Simulation summary

Ba₂Se₄SrY in P2/m; r2SCAN+rVV10; per-atom electron population of the occupied Ba(5p) states: 6.0; barycentre of the filled part of the Ba 5p band referenced to the Fermi energy: -14.54 eV; per-atom electron population of the occupied Y(4d) states: 1.9; per-atom electron population of the occupied Se(4p) states: 5.2; barycentre of the filled part of the Se 4p band referenced to the Fermi energy: -4.02 eV
BeNbSi in Pnma; r²SCAN; per-atom electron population of the occupied Nb(4d) states: 4.4; barycentre of the filled part of the Nb 4d band referenced to the Fermi energy: -3.03 eV; per-atom electron population of the occupied Si(3p) states: 2.6; barycentre of the filled part of the Si 3p band referenced to the Fermi energy: -4.69 eV
NbFe4Ga in F-43m; r²SCAN; per-atom electron population of the occupied Nb(4d) states: 4.4; barycentre of the filled part of the Nb 4d band referenced to the Fermi energy: -2.74 eV; per-atom electron population of the occupied Fe(3d) states: 6.8; barycentre of the filled part of the Fe 3d band referenced to the Fermi energy: -2.58 eV; per-atom electron population of the occupied Ga(4s) states: 1.2; barycentre of the filled part of the Ga 4s band referenced to the Fermi energy: -7.52 eV
Ga₂RuTh in P2₁/m; r²SCAN; per-atom electron population of the occupied Th(6d) states: 2.7; barycentre of the filled part of the Th 6d band referenced to the Fermi energy: -3.19 eV; per-atom electron population of the occupied Th(5f) states: 0.7; barycentre of the filled part of the Th 5f band referenced to the Fermi energy: -1.87 eV; per-atom electron population of the occupied Ru(4d) states: 7.3; barycentre of the filled part of the Ru 4d band referenced to the Fermi energy: -2.51 eV
LaAg2SnGe in I4mm; r²SCAN; per-atom electron population of the occupied Sn(5s) states: 1.4; barycentre of the filled part of the Sn 5s band referenced to the Fermi energy: -7.82 eV; per-atom electron population of the occupied Sn(5p) states: 3.0; barycentre of the filled part of the Sn 5p band referenced to the Fermi energy: -2.81 eV; per-atom electron population of the occupied Ge(4s) states: 1.5; barycentre of the filled part of the Ge 4s band referenced to the Fermi energy: -8.90 eV
AlCoLa in Pnma; r²SCAN; per-atom electron population of the occupied Al(3p) states: 2.1; barycentre of the filled part of the Al 3p band referenced to the Fermi energy: -2.60 eV
C₁₁H₁₃ON₄Cl in P1; r2SCAN+rVV10; per-atom electron population of the occupied C(2p) states: 2.8; normalized first moment of the occupied C 2p projected density of states about the VBM: -5.01 eV; per-atom electron population of the occupied H(1s) states: 0.7; normalized first moment of the occupied H 1s projected density of states about the VBM: -5.62 eV; per-atom electron population of the occupied O(2p) states: 4.8; normalized first moment of the occupied O 2p projected density of states about the VBM: -3.23 eV
Sr3ZnIn in Cmcm; r²SCAN; per-atom electron population of the occupied Zn(3d) states: 10; barycentre of the filled part of the Zn 3d band referenced to the Fermi energy: -7.19 eV; per-atom electron population of the occupied In(5s) states: 1.7; barycentre of the filled part of the In 5s band referenced to the Fermi energy: -5.09 eV; per-atom electron population of the occupied In(5p) states: 3.5; barycentre of the filled part of the In 5p band referenced to the Fermi energy: -0.94 eV
CuF₅Pd in P1; r2SCAN+U+rVV10; per-atom electron population of the occupied Cu(3d) states: 9.1; normalized first moment of the occupied Cu 3d projected density of states about the VBM: -3.56 eV; per-atom electron population of the occupied Pd(4d) states: 7.9; normalized first moment of the occupied Pd 4d projected density of states about the VBM: -2.52 eV; per-atom electron population of the occupied F(2p) states: 5.6; normalized first moment of the occupied F 2p projected density of states about the VBM: -3.59 eV
Ag₆F₁₂Ru in R3̄; r²SCAN; per-atom electron population of the occupied Ag(4d) states: 9.7; normalized first moment of the occupied Ag 4d projected density of states about the VBM: -1.51 eV; per-atom electron population of the occupied Ru(4d) states: 5.5; normalized first moment of the occupied Ru 4d projected density of states about the VBM: -4.66 eV; per-atom electron population of the occupied F(2p) states: 5.6; normalized first moment of the occupied F 2p projected density of states about the VBM: -4.49 eV
Mg₃Pd₂Sn in Cmmm; r²SCAN; per-atom electron population of the occupied Pd(4d) states: 9.6; barycentre of the filled part of the Pd 4d band referenced to the Fermi energy: -3.18 eV; per-atom electron population of the occupied Sn(5s) states: 1.6; barycentre of the filled part of the Sn 5s band referenced to the Fermi energy: -7.83 eV; per-atom electron population of the occupied Sn(5p) states: 3.7; barycentre of the filled part of the Sn 5p band referenced to the Fermi energy: -3.20 eV
Bi₃K₃MnSe₈ in R3̄m; r2SCAN+rVV10; per-atom electron population of the occupied K(3p) states: 6.0; normalized first moment of the occupied K 3p projected density of states about the VBM: -13.62 eV; per-atom electron population of the occupied Bi(6s) states: 2.0; normalized first moment of the occupied Bi 6s projected density of states about the VBM: -9.97 eV; per-atom electron population of the occupied Bi(6p) states: 2.3; per-atom electron population of the occupied Mn(3d) states: 5.3
Co₂Ga₂Mn₂NiPt in P4̄m2; r²SCAN; per-atom electron population of the occupied Pt(5d) states: 9.0; barycentre of the filled part of the Pt 5d band referenced to the Fermi energy: -4.17 eV; per-atom electron population of the occupied Ga(4s) states: 1.3; barycentre of the filled part of the Ga 4s band referenced to the Fermi energy: -7.64 eV; per-atom electron population of the occupied Ga(4p) states: 2.7; barycentre of the filled part of the Ga 4p band referenced to the Fermi energy: -3.97 eV
BaCoGe₂Ir in I4̄m2; r²SCAN; per-atom electron population of the occupied Ba(5p) states: 6.0; barycentre of the filled part of the Ba 5p band referenced to the Fermi energy: -13.75 eV; per-atom electron population of the occupied Co(3d) states: 8.0; barycentre of the filled part of the Co 3d band referenced to the Fermi energy: -1.56 eV; per-atom electron population of the occupied Ir(5d) states: 8.1; barycentre of the filled part of the Ir 5d band referenced to the Fermi energy: -3.26 eV
As₂GeNi₇Sn₂ in I4/mmm; r²SCAN; per-atom electron population of the occupied Ge(4s) states: 1.5; barycentre of the filled part of the Ge 4s band referenced to the Fermi energy: -10.05 eV; per-atom electron population of the occupied Ge(4p) states: 3.1; barycentre of the filled part of the Ge 4p band referenced to the Fermi energy: -4.95 eV; per-atom electron population of the occupied As(4s) states: 1.7; barycentre of the filled part of the As 4s band referenced to the Fermi energy: -11.56 eV
La2RhPd3Sn2 in P3m1; r²SCAN; per-atom electron population of the occupied La(5d) states: 2.0; barycentre of the filled part of the La 5d band referenced to the Fermi energy: -2.51 eV; per-atom electron population of the occupied La(4f) states: 0.2; barycentre of the filled part of the La 4f band referenced to the Fermi energy: -2.11 eV; per-atom electron population of the occupied Rh(4d) states: 8.4; barycentre of the filled part of the Rh 4d band referenced to the Fermi energy: -2.21 eV